Computed values

## rhombohedral Rb2HgV2O7 (R-3m)
r2SCAN results
conduction-band effective mass parallel to the ab plane: 5.8 m₀
electron effective mass m_e* along the c direction: 0.86 m₀

## rhombohedral RuCo3Ag (R3m), pressure: 4 GPa
PBEsol+DMFT results
largest long-lived d-shell local moment in the paramagnetic state: 1.149 Bohr magnetons
instantaneous d-shell moment (maximum over sites): 1.723 Bohr magnetons
quasiparticle mass enhancement 1/Z: 2.604

## orthorhombic Ba4Te3S (Pmmm)
r2SCAN+rVV10 results
modulus of rigidity: 20.1 GPa
E: 50.6 GPa
Poisson's coefficient ν: 0.26
theoretical density: 4.93 g/cm^3
hydrostatic bulk modulus: 34.9 GPa
universal elastic anisotropy index: 1.4

## Cs4TlSbCl12 (I41/amd), (110) surface, ending in half a plane of Cl over 2 Cl, 2 Cs, TlSbCl4, 2 Cs, 2 Cl and 4 Cl, from the bulk band edges
r2SCAN+rVV10 results
E_vac − E_VBM: 7.07 eV

## monoclinic lanthanum vanadate
r2SCAN results
ΔE_f: -3.24 eV atom⁻¹

## CuTaF6 (R-3), electrons
HSE06 + spin-orbit coupling results
remark: The electrons are so heavy that they may hop rather than move in bands, which the calculation assumes
S (900 K, doping 1e+18 cm⁻³): -893 μV K⁻¹
S (900 K, doping 1e+19 cm⁻³): -695 μV K⁻¹
S (900 K, doping 1e+20 cm⁻³): -496 μV K⁻¹
S (900 K, doping 1e+21 cm⁻³): -296 μV K⁻¹

## orthorhombic Pt3Au2In8 (Cmmm)
r2SCAN results
ε′(633 nm): -10
imaginary relative permittivity (2nk) at 633 nm: 21

## rhombohedral UCm6O12 (R-3)
r2SCAN shifted to the HSE06 gap results
calculated absorption onset relative to the band gap: 0.05 eV
absorption threshold for vertical transitions at α = 10 μm⁻¹: 4.02 eV
589 nm absorption coefficient due to k-conserving transitions: 0.00 per μm
ideal solar cell efficiency for a 0.5 μm thick absorber with direct absorption only: 4.8 %